AlAs in No. 119 by GFN1-xTB (tight binding) -> unit cell volume 86.72 Å³, number of atoms in the cell 4, volume per atom 21.68 Å³
Hg5S3Te2 in Imm2 by BEEF-vdW -> unit cell volume (20 atoms) 633.6 Å³
ZnFe<sub>2</sub>Se<sub>4</sub> in No. 227 by PBE -> unit cell volume 1073 Å³, number of formula units Z 8, volume per atom 19.16 Å³
ThCr2Si2-type LaCo2P2 in I4/mmm by MACE-MPA-0 (machine-learned potential) -> unit cell volume 160.3 Å³, number of atoms in the cell 10, volume per atom 16.03 Å³
SnSi in No. 166 by GFN1-xTB (tight binding) -> unit cell volume (hexagonal axes) 318.0 Å³, number of formula units Z 6
HfScB4 in P6/mmm by PBEsol -> unit cell volume (6 atoms) 58.66 Å³
Bi2AuTe5 in R-3m by r2SCAN+rVV10 -> unit cell volume (hexagonal axes, Z = 3) 733.9 Å³, volume per atom 30.58 Å³
CrRu<sub>6</sub>Pd<sub>2</sub> in No. 71 by MACE-MPA-0 (machine-learned potential) -> unit cell volume 254.0 Å³, number of atoms in the cell 18, volume per atom 14.11 Å³